First-principles data

Calculations on CLaMn [P4/nmm, No. 129] with r2SCAN+rVV10 (remark: the magnetic order is undecided) yield a net magnetic moment μ of 0.6 μB/atom.

With r2SCAN+rVV10, we obtain for the luzonite-type As4Ga3In(331) surface (remark: may be polar) a surface energy per unit area of 0.9 J/m².